[rVV10] ordered ZrPtSTe2.5Se0.5 (#8): unit-cell volume = 625.4 Å³, number of atoms in the cell = 24
[MACE-MPA-0 (machine-learned potential)] Gd2O2Se (gadolinium oxyselenide) (#164): unit-cell volume = 91.09 Å³, number of atoms in the cell = 5
[PBE] CaZrIr4 (#216): unit-cell volume (24 atoms) = 419.5 Å³, volume per atom = 17.48 Å³
[PBEsol] BAlN2 (#115): unit-cell volume = 32.25 Å³, number of formula units Z = 1
[MACE-MPA-0+D3(BJ) (machine-learned potential)] In5GaAs2P4 (#1): unit-cell volume (Z = 1) = 308.4 Å³, volume per atom = 25.70 Å³
[r2SCAN+U] BaCo2(PO4)2 (#148): unit-cell volume (hexagonal axes) = 475.8 Å³, number of atoms in the cell = 39
[HSE06] L12 PtCu3: unit-cell volume = 51.28 Å³, number of atoms in the cell = 4
[MACE-MPA-0 (machine-learned potential)] cuprite cuprous oxide: unit-cell volume = 79.05 Å³, number of formula units Z = 2, volume per atom = 13.17 Å³
[PET-MAD-S 1.6 (machine-learned potential)] Li2Zn3 (#164): unit-cell volume = 78.56 Å³, number of formula units Z = 1, volume per atom = 15.71 Å³
[SevenNet-0 (machine-learned potential)] Cd2Pt3Si (R-3m): unit-cell volume (hexagonal axes, Z = 3) = 306.3 Å³
[PW91] SnO2 (tin dioxide) (#137): unit-cell volume (Z = 2) = 70.69 Å³
[r²SCAN] Nb2Mn3Au (#194): unit-cell volume (Z = 2) = 168.2 Å³